Calculated properties

Task: estimate the r²SCAN+rVV10 with HSE06 band edges result for the SiC2N4(100)/InGaO3(10-12) heterojunction.
Answer: valence band step from InGaO3 to SiC2N4 0.91 eV and conduction band step from InGaO3 to SiC2N4 3.17 eV

Task: estimate the r²SCAN with HSE06 band edges result for a-ZrO2 covered by crystalline MoV, with 2 O/nm² at the interface (remark: a learned potential made the glass; doubtful).
Answer: Schottky barrier to the valence band 4.044 eV

Task: estimate the r2SCAN result for NaCuSe [P4/nmm, no. 129].
Answer: average Bader charge of Na 0.84 e, average Bader charge of Cu 0.31 e and average Bader charge of Se -1.15 e

Task: estimate the r²SCAN with HSE06 band edges result for the point defect Na_Ca in scheelite-type CaSeO4.
Answer: number of unpaired electrons (q = +1) 0.00, number of unpaired electrons (q = 0) 1 and number of unpaired electrons (q = -1) 0.00